DFT results

DFT (r2SCAN) gives LaSc2Ga2 (I4/mmm) a volume of the conventional unit cell (Z = 2) of 242.4 Å³.
DFT (PBE) predicts that TmLuAu2 (Fm-3m) has a unit cell volume of 355.8 Å³, a number of formula units Z of 4 and a volume per atom of 22.24 Å³.
DFT (PBEsol) predicts that cubic VN has a volume of the unit cell (8 atoms) of 68.43 Å³.
DFT (r2SCAN) gives Ba2SnSe3F2 (Pnma) a unit cell volume of 829.1 Å³ and a number of formula units Z of 4.
PBEsol+D3(BJ) gives HgTe (P42/mnm) a cell volume (Z = 4) of 290.1 Å³.
r²SCAN+rVV10 gives NbMoSe5 (P21/m) a unit cell volume of 306.3 Å³ and a number of atoms in the cell of 14.
DFT (r2SCAN) predicts that Zn2SiO4-II has a unit cell volume (28 atoms) of 316.7 Å³.
WC predicts that Ba2Ca2Sb2Se (I4/mmm) has a unit-cell volume (Z = 2) of 504.5 Å³.
DFT (r2SCAN) predicts that LaPbSbO6 (P312) has a unit cell volume of 134.2 Å³ and a number of formula units Z of 1.
DFT (r2SCAN) predicts that Hf2Fe2CoRhAl2 (P-4m2) has a unit-cell volume (Z = 1) of 110.6 Å³.
AM05 gives RbNa2CuO2 (I4/mmm) a volume of the unit cell (Z = 2) of 206.4 Å³.
DFT (r2SCAN) predicts that TiRuAs (Ima2) has a cell volume V of 533.5 Å³, a number of atoms in the cell of 36 and a volume per atom of 14.82 Å³.
DFT (r2SCAN) gives Ba2MgCu3Sb4 (P-4m2) a volume of the conventional unit cell (10 atoms) of 250.1 Å³.
mBEEF gives WRuIrRh (Pmmm) a cell volume of 55.24 Å³, a number of formula units Z of 1 and a volume per atom of 13.81 Å³.
DFT (PBEsol) gives CdB2CGe (Pmn21) a conventional cell volume of 136.8 Å³ and a number of atoms in the cell of 10.
optB86b-vdW predicts that Ti2PNCl2 (P-3m1) has a unit cell volume of 194.2 Å³ and a number of formula units Z of 2.